Calculated properties

When Np2AsN2 (P-3m1) is calculated with r²SCAN, the Np–N nearest-neighbor distance is 2.23 Å and the Np–As nearest-neighbor distance is 2.97 Å. We ran r²SCAN on La6RhIr2Pt (R3) and found that its La–Rh nearest-neighbor distance is 2.89 Å, its La–Ir nearest-neighbor distance is 2.91 Å and its La–Pt nearest-neighbor distance is 2.97 Å. We ran r2SCAN+rVV10 on Rb2CaHg2Se4 (C2/m) and found that its Hg–Se nearest-neighbor distance is 2.58 Å, its Ca–Se nearest-neighbor distance is 2.96 Å and its Rb–Se nearest-neighbor distance is 3.53 Å. We ran r2SCAN+rVV10 on Pa2BaSe5 (I4/mcm) and found that its Pa–Se nearest-neighbor distance is 2.85 Å and its Ba–Se nearest-neighbor distance is 3.41 Å. When K3At2Cl (P-3m1) is calculated with r2SCAN+rVV10, the K–Cl nearest-neighbor distance is 3.22 Å and the K–At nearest-neighbor distance is 3.55 Å. We ran r2SCAN+U+rVV10 on FeGaCl5 (C2/c) and found that its Ga–Cl nearest-neighbor distance is 2.19 Å and its Fe–Cl nearest-neighbor distance is 2.38 Å. We ran r2SCAN+rVV10 on CsLiTlSb (R3m) and found that its Li–Sb nearest-neighbor distance is 2.77 Å, its Li–Tl nearest-neighbor distance is 3.18 Å and its Cs–Tl nearest-neighbor distance is 3.81 Å. We ran r²SCAN on FeCr14V (Cmmm) and found that its minimum Cr–Cr interatomic distance is 2.55 Å, its Cr–Fe nearest-neighbor distance is 2.56 Å and its V–Cr nearest-neighbor distance is 2.56 Å.